* V2Co3Al [#123]: DFT (PBEsol) unit-cell volume 69.62 Å³, number of atoms in the cell 6
* ordered Sb2Se1.5Te1.5 [#8]: PBE+D3(BJ) unit-cell volume (20 atoms) 576.5 Å³
* wurtzite cadmium(II) oxide: HISS unit-cell volume 63.99 Å³, number of atoms in the cell 4
* Sc2BC2 [#139]: r2SCAN meta-GGA unit-cell volume 118.7 Å³, number of formula units Z 2
* pyrite-type manganese ditelluride [#205]: r2SCAN meta-GGA unit-cell volume 336.0 Å³, number of atoms in the cell 12
* Ac2NbO4N [#62]: r2SCAN+rVV10 unit-cell volume (Z = 4) 549.8 Å³
* GaIn2B2P4N [#44]: DFT (PBEsol) unit-cell volume (Z = 2) 320.0 Å³
* YIn2PuSe4 [#10]: r2SCAN+rVV10 unit-cell volume 229.4 Å³, number of atoms in the cell 8
* GdAgTe2 [#113]: r2SCAN meta-GGA unit-cell volume (Z = 2) 244.1 Å³
* Ba2Mg2Al5Ga [#21]: DFT-LDA unit-cell volume 471.7 Å³, number of formula units Z 2
* Pd3PtZn2 [#123]: HSE06 hybrid DFT unit-cell volume 86.35 Å³, number of atoms in the cell 6
* Ca3FeNb2O9 [#164]: r2SCAN meta-GGA unit-cell volume 185.6 Å³, number of atoms in the cell 15
* NbCo [Pnma]: HSE06 hybrid DFT unit-cell volume (16 atoms) 219.1 Å³
* PbGa2H2 [#164]: SCAN unit-cell volume 78.28 Å³, number of formula units Z 1, volume per atom 15.66 Å³
* CoAg3Au3In5 [#156]: N12 unit-cell volume (Z = 1) 255.2 Å³, volume per atom 21.27 Å³
* Sc6Ir2O [#14]: r2SCAN meta-GGA unit-cell volume (18 atoms) 334.4 Å³, volume per atom 18.58 Å³
* ZrP2O6F2 [#164]: r2SCAN+rVV10 unit-cell volume 147.3 Å³, number of atoms in the cell 11
* Sr2Ir5B4 [#69]: r2SCAN meta-GGA unit-cell volume 635.4 Å³, number of atoms in the cell 44
* Cr2VF6 [#5]: r2SCAN+U unit-cell volume (18 atoms) 227.5 Å³
* ordered Al0.75Ga0.25N [#156]: DFT (PBEsol) unit-cell volume 171.0 Å³, number of atoms in the cell 16, volume per atom 10.69 Å³
* Pb2FeF6 [Cmce]: r2SCAN+U unit-cell volume 501.8 Å³, number of atoms in the cell 36
* rubidium hydrogen sulfide [#63]: r2SCAN meta-GGA unit-cell volume 311.5 Å³, number of formula units Z 4
* cubic CsSnCl3 [Pm-3m]: PET-OMAD-S (machine-learned potential) unit-cell volume 167.1 Å³, number of atoms in the cell 5, volume per atom 33.42 Å³
* MoMn [#123]: DFT (PBEsol) unit-cell volume (Z = 1) 26.05 Å³
* D023 zirconium trialuminide: EAM (force field) unit-cell volume 295.6 Å³, number of formula units Z 4
* ScRuNiSn [#216]: PET-OMat-S (machine-learned potential) unit-cell volume 256.7 Å³, number of atoms in the cell 16
* In5P3As2 [Imm2]: r2SCAN+D3(BJ) unit-cell volume (20 atoms) 528.6 Å³
* NiCuAl3 [#44]: r2SCAN meta-GGA unit-cell volume 130.1 Å³, number of formula units Z 2
* GaB3N4 [#215]: HSE06 hybrid DFT unit-cell volume 56.73 Å³, number of atoms in the cell 8
* Cd4SSe2Te [I-42m]: HSE06 hybrid DFT unit-cell volume 472.7 Å³, number of formula units Z 2
* Rb2LiI3Br6 [#12]: PET-OMAD-S (machine-learned potential) unit-cell volume 901.0 Å³, number of atoms in the cell 24
* YScPt2Sb2 [#115]: DFT-LDA unit-cell volume (Z = 1) 128.9 Å³, volume per atom 21.48 Å³